## V₂Se₉ (vanadium selenide) [C2/c, no. 15]
r2SCAN+rVV10 results
energy above the convex hull: 0.0 meV/atom
E_coh: 3.58 eV per atom
ρ: 4.98 g/cm^3

## Ba2MgPd3As4 [P-4m2]
r²SCAN results
hyperbolic spectral bandwidth Δ(ħω): 0.00 eV
average interband ε₂ between 800 and 2500 nm: 26

## Rb(UO₂)₂(C₂O₄)₂(OH)·2H₂O [P2₁/m, no. 11]
r2SCAN+U results
ΔE(VB1–VB2): 0.00 eV

## Cs₂CuMnCl₆ (cesium copper manganese chloride) [P4/nmm, no. 129]
r2SCAN+U+rVV10 results
remark: without LO-TO splitting
ω_max(Γ): 305 cm-1

## ErPdSb [F-43m], at 600 K
r²SCAN results
cubic anharmonic force as a percentage of the harmonic force at classical thermal displacements: 23
four-phonon scattering as a percentage of all scattering of heat-carrying phonons: 12
percentage of lattice thermal conductivity from wave-like tunnelling: 2

## Nb3Ge [I-4]
r²SCAN results
partial DOS of Nb 4d states at EF per eV and Nb atom: 0.74
partial DOS of Ge 4s states at EF per eV and Ge atom: 0.018
partial DOS of Ge 4p states at EF per eV and Ge atom: 0.10

## CaCr₄C₄ (calcium chromium carbide) [I4/m, no. 87]
r²SCAN results
first-neighbor distance r(Cr–C): 1.89 Å
first-neighbor distance r(Ca–C): 2.66 Å

## Ga₃PAsSb [Cm, no. 8], with the lattice vectors of Al₃PAsSb
evGW0@r2SCAN results
calculated minimum direct band gap: 1.343 eV

## CuVF₆ (copper vanadium fluoride) [P1̄, no. 2], T/K = 300
r²SCAN results
median heat-carrier speed in the most thermally conductive direction: 2.3 km s⁻¹
median relaxation time of heat-carrying phonons along the highest-κ direction: 4.4 ps

## PuNi3-type YIr₃, (011̄8) surface
r²SCAN results
work function Φ: 4.46 eV

## BaLa₂O₄ (barium lanthanum oxide) [Cmcm, no. 63], uniaxial strain ∥ [100]: +0.75%
r²SCAN results
atomic volume: 18.4 Å³ per atom

## Ba₂GeAsN [P2₁/m, no. 11]
HSE results
calculated min. direct gap: 0.68 eV
calculated band gap with SOC: 0.48 eV